According to DFT-HSE06, Ta1 W3(010) surface (Immm) (6.7 Å thick film) (remark: doubtful) has a density of states within about 0.2 eV of the Fermi energy of 0.726 states/eV per atom.

At the HISS level, Si4 Ta1 Ti1 (Cm) shows a density of states within about 0.2 eV of the Fermi energy of 0.308 states/eV per atom.

According to DFT-r2SCAN, As1 P1 Zr2 (R3m) has a density of states within about 0.2 eV of the Fermi energy of 0.179 states/eV per atom and a mean magnitude of the group velocity on the Fermi surface of 3.374 10⁵ m/s.

At the DFT-HSE06 level, Mo1 N1 Nb1 (P4/nmm) shows a density of states within about 0.2 eV of the Fermi energy of 0.234 states/eV per atom, a VRH shear modulus G of 188.2 GPa, a Hill-averaged Young's modulus of 472.8 GPa, a C11 of 609.5 GPa, a C12 of 215.0 GPa and a C13 of 171.4 GPa.

At the LDA (VWN) level, Co1 Fe2 (Cmmm) shows a density of states within about 0.2 eV of the Fermi energy of 0.578 states/eV per atom, a spin polarization near the Fermi level of -17.96 % and a largest atomic spin magnetic moment of 2.628 μB.

According to DFT-PBEsol, NiAs-type PtSn (P6_3/mmc) (biaxially strained by -1.5% in the (0001) plane) has a density of states within about 0.2 eV of the Fermi energy of 0.362 states/eV per atom, a mean magnitude of the group velocity on the Fermi surface of 9.649 10⁵ m/s, a ΔE vs. the undeformed cell of 7.774 meV per atom and a ⟨σ_∥⟩ (tension positive) of -4.224 GPa.

According to rVV10, Hf3 S4 Te2 (C2/m) has a density of states within about 0.2 eV of the Fermi energy of 0.155 states/eV per atom, a VRH shear modulus G of 19.33 GPa, a Hill-averaged Young's modulus of 47.38 GPa and a VRH Poisson's ratio of 0.226.

At the HSE12s level, La2 P3 Pd2 Pt2 (I-4m2) shows a density of states within about 0.2 eV of the Fermi energy of 0.194 states/eV per atom.

According to DFT-PBEsol, Cd1 Hg3 S2 Se2 (R-3m) has a density of states within about 0.2 eV of the Fermi energy of 0.432 states/eV per atom.

According to r²SCAN+rVV10, Au6 Mo1 Zn1 (P4/mmm) has a density of states within about 0.2 eV of the Fermi energy of 0.390 states/eV per atom, a spin polarization near the Fermi level of -32.85 % and a largest atomic spin magnetic moment of 2.862 μB.

According to DFT-HSE06, Pd6 Sc1 Te1 (P4/mmm) has a density of states within about 0.2 eV of the Fermi energy of 0.354 states/eV per atom, a VRH shear modulus G of 52.40 GPa, a Hill-averaged Young's modulus of 140.5 GPa, a C11 of 208.4 GPa, a C12 of 117.3 GPa and a C13 of 118.7 GPa.

According to DFT-HSE06, Al1 Pd1 Y4 Zn2(10-10) surface (R-3m) (4.3 Å thick film) has a density of states within about 0.2 eV of the Fermi energy of 0.856 states/eV per atom.